BaAg8Al4 [I4/mmm] / r2SCAN / unit cell volume (Z = 2): 488.8 Å³
double perovskite strontium aluminum tantalate / LDA / unit cell volume: 452.2 Å³ / number of formula units Z: 4
LiGaSe2 [Ibam] / HSE06+D3 / unit cell volume (16 atoms): 364.0 Å³ / volume per atom: 22.75 Å³
Cl2·2H2O [P21/c, No. 14] / r2SCAN / unit cell volume (Z = 2): 208.8 Å³
carbon dioxide phase V / revPBE+D3(BJ) / unit cell volume (12 atoms): 93.25 Å³
monoclinic hafnium oxide [P21/c, No. 14] / MACE-MPA-0 (machine-learned potential) / unit cell volume (12 atoms): 141.0 Å³ / volume per atom: 11.75 Å³
Al2CuPSe2 [F222, No. 22] / vdW-DF-C09 / unit cell volume: 518.9 Å³ / number of atoms in the cell: 24
NdSb2O4Cl [P4/mmm] / BEEF-vdW / unit cell volume: 135.4 Å³ / number of formula units Z: 1
Cu4Zr2YSi4 [Immm, No. 71] / r2SCAN / unit cell volume (22 atoms): 339.9 Å³
PdPt [Pmmn, No. 59] / vdW-DF-cx / unit cell volume: 59.35 Å³ / number of atoms in the cell: 4 / volume per atom: 14.84 Å³
1T-hafnium ditelluride / rev-vdW-DF2 / unit cell volume: 89.58 Å³ / number of formula units Z: 1
Pb3Ge3S2Se2Te2 [Cm, No. 8] / optB88-vdW / unit cell volume: 684.6 Å³ / number of formula units Z: 2
Hf3TaC4 [Cmmm] / r2SCAN / unit cell volume: 193.3 Å³ / number of formula units Z: 2
Ga3In2AsP4 [Imm2, No. 44] / r2SCAN / unit cell volume: 456.9 Å³ / number of formula units Z: 2 / volume per atom: 22.85 Å³
Sn3Ag5Ni4 [P3m1, No. 156] / SevenNet-0 (machine-learned potential) / unit cell volume: 198.8 Å³ / number of formula units Z: 1
InAu2Ag [P4/mmm, No. 123] / SevenNet-0 (machine-learned potential) / unit cell volume: 76.13 Å³ / number of formula units Z: 1
YGe3 [Cmcm, No. 63] / HSE06 / unit cell volume: 328.5 Å³ / number of formula units Z: 4 / volume per atom: 20.53 Å³
ordered PdSn0.75Si0.25 [R3, No. 146] / PBE / unit cell volume (hexagonal axes): 441.7 Å³ / number of atoms in the cell: 24
Ni2YbSm4B6 [R-3m, No. 166] / r2SCAN / unit cell volume (hexagonal axes, 39 atoms): 618.1 Å³
MoW2Si6 [C222, No. 21] / PET-OMAD-S (machine-learned potential) / unit cell volume: 239.1 Å³ / number of formula units Z: 2
SnBa2SbO6 [Fm-3m, No. 225] / r2SCAN / unit cell volume: 588.2 Å³ / number of atoms in the cell: 40 / volume per atom: 14.71 Å³
zinc tin arsenide [R3m, No. 160] / LDA / unit cell volume (hexagonal axes): 290.9 Å³ / number of atoms in the cell: 12
PtPd2Ti [I4/mmm, No. 139] / r2SCAN / unit cell volume: 237.9 Å³ / number of formula units Z: 4
EuBiW2O9 [Pnma] / r2SCAN / unit cell volume (Z = 4): 732.7 Å³
VLuYAsO8 [I-4m2, No. 119] / r2SCAN / unit cell volume: 310.5 Å³ / number of atoms in the cell: 24 / volume per atom: 12.94 Å³
MnFeO3(OH) [Pc] / r2SCAN+U / unit cell volume: 121.1 Å³ / number of atoms in the cell: 14
Be7P3ON9 [Pmc21, No. 26] / r2SCAN+rVV10 / unit cell volume (Z = 2): 307.6 Å³
Fe3Sb2O10 [P42/mnm, No. 136] / r2SCAN+U / unit cell volume: 326.4 Å³ / number of formula units Z: 2
wurtzite CdTe [P63mc] / PBEsol / unit cell volume (4 atoms): 135.5 Å³
Ru3Ti2Y [P4/mmm, No. 123] / PBEsol / unit cell volume (Z = 1): 93.88 Å³
MgRuO3 [P6322] / N12 / unit cell volume: 107.2 Å³ / number of atoms in the cell: 10 / volume per atom: 10.72 Å³
tungsten triselenide [P-421m, No. 113] / PBE / unit cell volume (16 atoms): 696.7 Å³